First-principles data

PtAl8 [I4/mmm]; r²SCAN; N(E_F) with SOC: 0.40 per eV per atom; cohesive energy including spin-orbit coupling: 3.99 eV/atom
Mg3RhGa2 [Immm]; r²SCAN; rhodium 4d occupation number per atom: 8.7; mean energy of the filled rhodium 4d states measured from the Fermi level: -2.58 eV; gallium 4s occupation number per atom: 1.5; mean energy of the filled gallium 4s states measured from the Fermi level: -6.56 eV; gallium 4p occupation number per atom: 3.0; mean energy of the filled gallium 4p states measured from the Fermi level: -2.80 eV